Simulation summary

According to DFT (PBEsol), In2BAl2Sb5 (Imm2, orthorhombic) has an elastic Debye temperature of 250.9 K.
At the HISS level, K3Rb3H4Br2 (C2) shows an elastic Debye temperature of 180.0 K.
At the hybrid DFT (HSE06) level, MoTiSiGe3 (C2, monoclinic) shows an elastic Debye temperature of 514.8 K.
According to SG4, CaLa2ZrO6 (R-3, rhombohedral) has an elastic Debye temperature of 425.0 K.
According to DFT (PBEsol), Zr2CuAl (P4/mmm, tetragonal) has an elastic Debye temperature of 367.5 K.
At the DFT (PBEsol) level, Cd3MgS2Se2 (P3m1) shows an elastic Debye temperature of 208.1 K.
According to DFT (PBEsol), aluminum thiophosphate (I-4, tetragonal) has an elastic Debye temperature of 310.5 K.
At the DFT (LDA) level, SrH4O2BrCl (Cm) shows an elastic Debye temperature of 175.0 K.
According to hybrid DFT (HSE06), Mg2ScSn (P4/mmm) has an elastic Debye temperature of 397.3 K.
At the DFT (PBEsol) level, Lu2CrO6 (I-42m, tetragonal) shows an elastic Debye temperature of 340.9 K.
At the DFT (PBEsol) level, Rb2CdF4 (I4/mmm, tetragonal) shows an elastic Debye temperature of 240.6 K.
According to PET-OMAD-S (machine-learned potential), Mg2Sc2Pd3Pt9 (Cm, monoclinic) (ordering with Cm symmetry, 42% of pairs unlike) has an elastic Debye temperature of 309.7 K.